Calculations on RhIr2Ga3 [P4/mmm] with DFT-r2SCAN (remark: metallic, and in good metals electrons carry most of the heat) yield a Pugh's ratio B/G of 3.10, a compressional wave velocity of 4.88 km s⁻¹, a transverse sound velocity of 2.32 km s⁻¹, an average sound velocity of 2.61 km s⁻¹, a Debye characteristic temperature of 324 K and a minimum lattice thermal conductivity of 0.92 W/mK.

Calculations on orthorhombic VCo₃Zn₂ [#65] with DFT-r2SCAN (remark: metallic, and in good metals electrons carry most of the heat) yield a Pugh's ratio B/G of 1.77, a compressional wave velocity of 5.83 km s⁻¹, a transverse sound velocity of 3.31 km s⁻¹, an average sound velocity of 3.68 km s⁻¹, a Debye characteristic temperature of 483 K and a minimum lattice thermal conductivity of 1.3 W/mK.

With DFT-r2SCAN, we obtain for Y8GaP3Se4 [R-3m] (remark: metallic, and in good metals electrons carry most of the heat) a Pugh's ratio B/G of 1.50, a compressional wave velocity of 5.38 km s⁻¹, a transverse sound velocity of 3.20 km s⁻¹, an average sound velocity of 3.54 km s⁻¹, a Debye characteristic temperature of 366 K and a minimum lattice thermal conductivity of 0.79 W/mK.

With DFT-r2SCAN, we obtain for YCu3Se3 [R-3] a Pugh's ratio B/G of 2.52, a compressional wave velocity of 4.07 km s⁻¹, a transverse sound velocity of 2.07 km s⁻¹, an average sound velocity of 2.32 km s⁻¹, a Debye characteristic temperature of 256 K and a minimum lattice thermal conductivity of 0.63 W/mK.

Calculations on Sc4NiRh2 [R-3m] with DFT-r2SCAN (remark: metallic, and in good metals electrons carry most of the heat) yield a Pugh's ratio B/G of 2.61, a compressional wave velocity of 5.38 km s⁻¹, a transverse sound velocity of 2.71 km s⁻¹, an average sound velocity of 3.04 km s⁻¹, a Debye characteristic temperature of 343 K and a minimum lattice thermal conductivity of 0.87 W/mK.

Calculations on Nb4FeNi [P4/mcc] with DFT-r2SCAN (remark: metallic, and in good metals electrons carry most of the heat) yield a Pugh's ratio B/G of 3.15, a compressional wave velocity of 5.61 km s⁻¹, a transverse sound velocity of 2.65 km s⁻¹, an average sound velocity of 2.98 km s⁻¹, a Debye characteristic temperature of 355 K and a minimum lattice thermal conductivity of 0.97 W/mK.

Calculations on Fe3Co [Cmmm] with DFT-r2SCAN yield a Pugh's ratio B/G of 1.97, a transverse sound velocity of 3.48 km s⁻¹, an average sound velocity of 3.87 km s⁻¹, a Debye characteristic temperature of 512 K and a minimum lattice thermal conductivity of 1.5 W/mK.

With DFT-r2SCAN, we obtain for Ni2Sb3 [R-3c] (remark: metallic, and in good metals electrons carry most of the heat) a Pugh's ratio B/G of 2.48, a compressional wave velocity of 4.35 km s⁻¹, a transverse sound velocity of 2.23 km s⁻¹, an average sound velocity of 2.49 km s⁻¹, a Debye characteristic temperature of 275 K and a minimum lattice thermal conductivity of 0.67 W/mK.

Calculations on cubic MnCoCuZn [#216] with DFT-r2SCAN (remark: metallic, and in good metals electrons carry most of the heat) yield a Pugh's ratio B/G of 2.11, a compressional wave velocity of 5.30 km s⁻¹, a transverse sound velocity of 2.85 km s⁻¹, an average sound velocity of 3.19 km s⁻¹, a Debye characteristic temperature of 411 K and a minimum lattice thermal conductivity of 1.1 W/mK.

Calculations on triclinic KInAs₂O₇ [#2] with DFT-r2SCAN yield a Pugh's ratio B/G of 1.53, a compressional wave velocity of 4.18 km s⁻¹, a transverse sound velocity of 2.47 km s⁻¹, an average sound velocity of 2.74 km s⁻¹, a Debye characteristic temperature of 329 K and a minimum lattice thermal conductivity of 0.83 W/mK.

Calculations on LaMnGeO5 [P-1] with r²SCAN+U yield a Pugh's ratio B/G of 2.24, a compressional wave velocity of 5.93 km s⁻¹, a transverse sound velocity of 3.14 km s⁻¹, an average sound velocity of 3.50 km s⁻¹, a Debye characteristic temperature of 447 K and a minimum lattice thermal conductivity of 1.2 W/mK.

With DFT-r2SCAN, we obtain for orthorhombic Sc₂Pt₃Ge₂ [#55] (remark: metallic, and in good metals electrons carry most of the heat) a Pugh's ratio B/G of 2.05, a compressional wave velocity of 4.85 km s⁻¹, a transverse sound velocity of 2.63 km s⁻¹, an average sound velocity of 2.94 km s⁻¹, a Debye characteristic temperature of 342 K and a minimum lattice thermal conductivity of 0.86 W/mK.

With DFT-r2SCAN, we obtain for Pr(SO4)Cl [P21/c] a Pugh's ratio B/G of 2.09, a compressional wave velocity of 4.90 km s⁻¹, a transverse sound velocity of 2.65 km s⁻¹, an average sound velocity of 2.96 km s⁻¹, a Debye characteristic temperature of 355 K and a minimum lattice thermal conductivity of 0.92 W/mK.

With DFT-r2SCAN, we obtain for monoclinic Pb₂CdTeO₆ [#15] a Pugh's ratio B/G of 2.98, a compressional wave velocity of 4.30 km s⁻¹, a transverse sound velocity of 2.07 km s⁻¹, an average sound velocity of 2.33 km s⁻¹, a Debye characteristic temperature of 286 K and a minimum lattice thermal conductivity of 0.80 W/mK.

Calculations on ScIr2Ga7 [I4/mmm] with DFT-r2SCAN (remark: metallic, and in good metals electrons carry most of the heat) yield a Pugh's ratio B/G of 2.50, a compressional wave velocity of 4.37 km s⁻¹, a transverse sound velocity of 2.23 km s⁻¹, an average sound velocity of 2.50 km s⁻¹, a Debye characteristic temperature of 289 K and a minimum lattice thermal conductivity of 0.74 W/mK.

Calculations on trigonal strontium zinc tantalate (Sr₃ZnTa₂O₉) [#164] with DFT-r2SCAN yield a Pugh's ratio B/G of 2.27, a compressional wave velocity of 6.00 km s⁻¹, a transverse sound velocity of 3.16 km s⁻¹, an average sound velocity of 3.54 km s⁻¹, a Debye characteristic temperature of 448 K and a minimum lattice thermal conductivity of 1.2 W/mK.

Calculations on orthorhombic Gd₃NSe₃ [#62] with DFT-r2SCAN yield a Pugh's ratio B/G of 1.95, a compressional wave velocity of 3.80 km s⁻¹, a transverse sound velocity of 2.10 km s⁻¹, an average sound velocity of 2.34 km s⁻¹, a Debye characteristic temperature of 241 K and a minimum lattice thermal conductivity of 0.54 W/mK.

Calculations on tetragonal Cu₂MnZrS₄ [#121] with DFT-r2SCAN yield a Pugh's ratio B/G of 4.38, a compressional wave velocity of 4.84 km s⁻¹, a transverse sound velocity of 2.02 km s⁻¹, an average sound velocity of 2.29 km s⁻¹, a Debye characteristic temperature of 250 K and a minimum lattice thermal conductivity of 0.66 W/mK.

With DFT-r2SCAN, we obtain for YTiGe3 [P63/mmc] (remark: metallic, and in good metals electrons carry most of the heat) a Pugh's ratio B/G of 1.81, a compressional wave velocity of 5.37 km s⁻¹, a transverse sound velocity of 3.03 km s⁻¹, an average sound velocity of 3.37 km s⁻¹, a Debye characteristic temperature of 374 K and a minimum lattice thermal conductivity of 0.88 W/mK.

With DFT-r2SCAN, we obtain for La3Mg2Pd6 [Im-3m] (remark: metallic, and in good metals electrons carry most of the heat) a Pugh's ratio B/G of 2.53, a compressional wave velocity of 3.80 km s⁻¹, a transverse sound velocity of 1.93 km s⁻¹, an average sound velocity of 2.16 km s⁻¹, a Debye characteristic temperature of 232 K and a minimum lattice thermal conductivity of 0.55 W/mK.

With DFT-r2SCAN, we obtain for ErZnAsO [P4/nmm] a Pugh's ratio B/G of 2.17, a compressional wave velocity of 4.19 km s⁻¹, a transverse sound velocity of 2.24 km s⁻¹, an average sound velocity of 2.50 km s⁻¹, a Debye characteristic temperature of 291 K and a minimum lattice thermal conductivity of 0.74 W/mK.

With DFT-r2SCAN, we obtain for tetragonal TiMo₅Al₂ [#115] (remark: metallic, and in good metals electrons carry most of the heat) a Pugh's ratio B/G of 1.89, a compressional wave velocity of 6.81 km s⁻¹, a transverse sound velocity of 3.79 km s⁻¹, an average sound velocity of 4.22 km s⁻¹, a Debye characteristic temperature of 507 K and a minimum lattice thermal conductivity of 1.3 W/mK.

Calculations on orthorhombic LaNiIrAl₅ [#44] with DFT-r2SCAN (remark: metallic, and in good metals electrons carry most of the heat) yield a Pugh's ratio B/G of 1.70, a compressional wave velocity of 5.46 km s⁻¹, a transverse sound velocity of 3.13 km s⁻¹, an average sound velocity of 3.48 km s⁻¹, a Debye characteristic temperature of 397 K and a minimum lattice thermal conductivity of 0.96 W/mK.

Calculations on C10H21Br2N3 [P21] with r²SCAN+rVV10 yield a Pugh's ratio B/G of 2.61, a compressional wave velocity of 3.23 km s⁻¹, a transverse sound velocity of 1.63 km s⁻¹, an average sound velocity of 1.82 km s⁻¹, a Debye characteristic temperature of 255 K and a minimum lattice thermal conductivity of 0.80 W/mK.